formula  symmetry  case  functional  remark  result
SnCu2Sb  R-3m, #166  using the Au2SnSb cell parameters  r2SCAN meta-GGA  -  lowest optical phonon frequency at Γ (imaginary shown as negative) 27.21 1/cm
Cs8In2O7  P21/c  -  r2SCAN+rVV10  -  convex hull distance ΔE_hull 0.0 meV atom⁻¹; crystal binding energy relative to isolated atoms 3.39 eV atom⁻¹; crystallographic density Dx 5.34 g cm⁻³
In3CuSc8  P63mc, #186  -  r2SCAN meta-GGA  -  logarithmic volume derivative of the magnetic moment 0.03; modulus of hydrostatic compression 71.6 GPa
HfSc2S5  Cmcm, #63  positive charge carriers (holes)  r2SCAN with spin–orbit coupling  -  thermopower S with 1e+18 carriers/cm³ at 600 K 567 μV/K; thermopower S with 1e+19 carriers/cm³ at 600 K 370 μV/K; thermopower S with 1e+20 carriers/cm³ at 600 K 185 μV/K; thermopower S with 1e+21 carriers/cm³ at 600 K 63 μV/K
MoTi2Nb3  Amm2, #38  -  PET-OMat-S (machine-learned potential)  -  enthalpy of formation -0.01 eV atom⁻¹
Ga2CoFe5  Pbam, #55  -  LDA (VWN)  -  net magnetization 1.63 μ_B/atom
ZnGeO3  P21/m, #11  -  HSE06+D3  -  atomic volume 12.3 A^3/atom
Gd3SbO3  C2/m, #12  -  r2SCAN meta-GGA  -  convex hull distance ΔE_hull 13 meV atom⁻¹; crystal binding energy relative to isolated atoms 6.34 eV atom⁻¹; crystallographic density Dx 7.89 g cm⁻³; ΔEf with SOC -3.032 eV atom⁻¹
NiFeTi4  Cmmm, #65  -  GGA-PBEsol  -  N(E) within ~0.2 eV of EF 1.093 states/eV per atom; isotropic shear modulus μ (Hill approximation) 66.44 GPa; isotropic Young's modulus in the Voigt–Reuss–Hill (VRH) scheme 175.0 GPa; ν (Hill average) 0.317; aggregate compressional wave velocity VP 6.378 km/s; polycrystalline shear wave velocity 3.300 km/s
Ni2CoAl3  P4/mmm, #123  -  GGA-PBEsol  -  lowest optical phonon frequency at Γ (imaginary shown as negative) 150.3 1/cm
BeMg6Se3Te4  R3m, #160  -  GGA-PBEsol  -  elastic stiffness c33 76.64 GPa; elastic stiffness c44 10.76 GPa; ν (Hill average) 0.351; aggregate compressional wave velocity VP 4.038 km/s; polycrystalline shear wave velocity 1.933 km/s; Debye temperature ΘD from the average sound velocity 211.8 K
Rb2CdCl4  I4/mmm  interstitial Cd  HSE06 hybrid DFT  further charges may be stable  (2+/0) thermodynamic transition level above the valence band edge 3.31 eV; (2+/0) thermodynamic transition level below the conduction band edge 1.28 eV
amorphous Hf0.6Si0.4O2 on GaP  -  -  r2SCAN with hybrid band edges  a learned potential made the glass; this method failed its lab check  conduction-band offset ΔEc (Hf0.6Si0.4O2 relative to GaP) 2.236 eV; valence-band offset ΔEv (hole barrier) 2.903 eV
VTiO4  C2/m, #12  -  r2SCAN+U  -  average atomic basin volume of titanium from Bader analysis 6.9 Å³; average atomic basin volume of vanadium from Bader analysis 7.2 Å³; average atomic basin volume of oxygen from Bader analysis 13.8 Å³
Cu2Ca3O5  Immm, #71  300 K  r2SCAN meta-GGA  -  a-axis lattice thermal conductivity 7.4 W/(m·K); lattice thermal conductivity along the b axis 9.3 W/(m·K); c-axis lattice thermal conductivity 6.6 W/(m·K)
CoCr(BO3)2  R-3  -  r2SCAN+U  -  number of electrons in occupied 2p states per O atom 4.9; band center ε_2p − E_VBM of occupied O states -4.04 eV
ZrVCu2Ge4  P4mm  -  r2SCAN meta-GGA  -  compression modulus 133 GPa
RbLi6BiO6  R-3m  -  r2SCAN meta-GGA  -  atomic volume 10.8 A^3/atom
Bi5O10N  P21/c, #14  interstitial hydrogen (H_i), in equilibrium with the competing phases the host would decompose into  r2SCAN with HSE06 band edges  -  defect formation energy ΔHD,q (q = +1, EF = EV) -1.24 eV; defect formation energy ΔHD,q (q = -1, EF = EV) 5.26 eV
Ga4ZnNi3La2  P-4m2, #115  -  r2SCAN meta-GGA  -  real part of the dielectric function at 633 nm -6.8; ε″(633 nm) 14
Al2GeSe  I-42d, #122  under biaxial strain of -2.4% in the (001) plane, other dimensions fixed  DFT-LDA  -  reciprocal of the direction-averaged inverse hole effective mass 0.468 m_0
CrPdTe4  C2/m, #12  -  r2SCAN+rVV10  -  elastic stiffness constant C44 12.2 GPa; elastic stiffness constant C55 12.9 GPa; elastic stiffness constant C66 27.3 GPa; elastic stiffness constant C15 -4.4 GPa; elastic stiffness constant C25 -8.0 GPa; elastic stiffness constant C35 -10.6 GPa
Bi2Li2O2SSe  P4mm, #99  -  rVV10  -  lowest optical phonon frequency at Γ (imaginary shown as negative) 41.65 1/cm
LaPdZnGe2  I-4m2  -  r2SCAN meta-GGA  -  enthalpy of formation -0.77 eV atom⁻¹
YTlTe2  R-3m, #166  -  r2SCAN+rVV10 and r2SCAN  -  electron Fröhlich parameter αe 1.83; polaron binding energy for electrons 31 meV; valence-band Fröhlich constant 0.824; h⁺ polaron binding energy 14 meV; polaronic hole mass 0.24 m_0; ⟨ħω_LO⟩ 17 meV
NiFe2(12-31)  P-3m1, #164  -  r2SCAN meta-GGA  -  vacuum work function 4.21 eV
VWTa4  P4/mmm, #123  -  r2SCAN meta-GGA  -  ρab (phonon-limited, 300 K) 16.36 micro-ohm cm; c-axis resistivity due to electron-phonon scattering at 300 K 33.42 micro-ohm cm; λep 0.810; conduction-electron mean free path at 300 K 3.625 nm
breyite (CaSiO3)  P-1, #2  -  r2SCAN meta-GGA  -  r.m.s. amplitude of vibration of calcium parallel to the a axis at 298 K 0.092 Å; √⟨u_b²⟩ of Ca at 298 K 0.090 Å; 298 K rms displacement ⟨u_c²⟩^(1/2) of calcium atoms 0.084 Å; r.m.s. amplitude of vibration of silicon parallel to the a axis at 298 K 0.075 Å; √⟨u_b²⟩ of Si at 298 K 0.074 Å; 298 K rms displacement ⟨u_c²⟩^(1/2) of silicon atoms 0.071 Å
SnMgYb  P-62m, #189  -  r2SCAN meta-GGA  -  L* 81; a* value 0.00; CIELAB b* -1; CIELAB chroma 1
Ti2MgO4  I41/a, #88  -  r2SCAN+U  -  elastic stiffness constant C16 -1.5 GPa
NiCu3  Fm-3m  -  r2SCAN meta-GGA  elastically unstable  elastic stiffness constant C11 165 GPa; elastic stiffness constant C12 186 GPa; elastic stiffness constant C44 128 GPa
romarchite (SnO)  -  -  r2SCAN with spin–orbit coupling  The undoped crystal's own electrons and holes change the coefficient by 10 μV/K or more up to 10²⁰ per cm³ at 300 K, up to 10²⁰ at 600 K and up to 10²⁰ at 900 K, and the second set's often at heavier doping and lower temperature too. Those values, of which some even have their sign reversed, hang on the gap, and on giving electrons and holes the same relaxation time. r2SCAN usually makes a gap too narrow. HSE06 gives these bands a gap of 0.27 eV  undoped Seebeck coefficient at 300 K -108 μV/K; undoped Seebeck coefficient at 600 K -90 μV/K; undoped Seebeck coefficient at 900 K -81 μV/K